DFT results

compound & space group & theory & result \\
\hline
Zr$_6$Sn$_2$O & P4/mnc & r2SCAN & volume of the conventional unit cell (18 atoms) 361.3 Å³ \\
trilithium vanadate (Li$_3$VO$_4$) & P2/c & HSE06 & volume of the unit cell 134.2 Å³; number of atoms in the cell 16; volume per atom 8.389 Å³ \\
ZrNi$_2$Cu & I4/mmm & r2SCAN & cell volume 106.3 Å³; number of formula units Z 2 \\
TiMnCo$_4$ & F$\bar{4}$3m & PBEsol & volume of the conventional unit cell 278.8 Å³; number of formula units Z 4 \\
ZrNbB$_2$ & Amm2 & r2SCAN & cell volume (Z = 2) 99.68 Å³ \\
CaYAuGe & F$\bar{4}$3m & PBEsol & cell volume 359.1 Å³; number of atoms in the cell 16 \\
HfNi$_{10}$ZnGa$_8$ & I4/m & r2SCAN & conventional cell volume (Z = 2) 491.6 Å³; volume per atom 12.29 Å³ \\
HfSiZr$_2$O$_8$ & I$\bar{4}$2m & PBEsol & unit cell volume 253.1 Å³; number of atoms in the cell 24; volume per atom 10.55 Å³ \\
(NH$_3$OH)$_2$TiF$_6$·2H$_2$O & P2$_1$/c & r2SCAN+U+rVV10 & conventional cell volume 413.0 Å³; number of formula units Z 2 \\
La$_2$Ti$_3$O$_9$ & Cm & r2SCAN & unit cell volume (Z = 8) 1401 Å³ \\
Cu3Au-type PdAu$_3$ & - & r2SCAN+D4 & unit cell volume (4 atoms) 66.52 Å³ \\
VMoCo$_2$Si$_2$ & Pmn2$_1$ & PBEsol & unit cell volume 143.8 Å³; number of formula units Z 2; volume per atom 11.98 Å³ \\
MgZn2O3 & C2/m & rigid-ion Morse (force field) & unit cell volume 221.0 Å³; number of atoms in the cell 24 \\
HgGaAlSe$_3$Te & P1 & PET-MAD-S 1.6 (machine-learned potential) & unit cell volume (7 atoms) 195.3 Å³ \\
RhTa$_2$Se$_5$ & Cmcm & PBE & conventional cell volume (32 atoms) 799.4 Å³ \\
InAl$_3$As$_2$P$_2$ & Pmm2 & HSE06 & volume of the unit cell (8 atoms) 182.5 Å³; volume per atom 22.82 Å³ \\
paraelectric lithium metaniobate & - & PBEsol & unit cell volume (hexagonal axes) 317.6 Å³; number of atoms in the cell 30; volume per atom 10.59 Å³ \\
Sr2CN2F2 & P-3m1 & r2SCAN+D4 & unit cell volume (Z = 1) 116.8 Å³; volume per atom 16.69 Å³ \\
potassium monoferrite (KFeO$_2$) & Pbca & PBE & unit-cell volume (Z = 16) 1026 Å³ \\
AgCuO$_2$ & C2/m & r2SCAN & unit cell volume (Z = 2) 96.08 Å³ \\
C$_{10}$H$_{12}$ClCuNO$_4$ & P$\bar{1}$ & r2SCAN+rVV10 & unit-cell volume (58 atoms) 552.7 Å³ \\
GeZrO$_4$ & Pc & SevenNet-l3i5 (machine-learned potential) & unit cell volume 132.1 Å³; number of formula units Z 2; volume per atom 11.01 Å³ \\
BaFeRhO6 & P312 & r2SCAN+U & volume of the unit cell 127.5 Å³; number of atoms in the cell 9 \\
SrTiCu & Imma & r2SCAN & unit cell volume 272.5 Å³; number of atoms in the cell 12 \\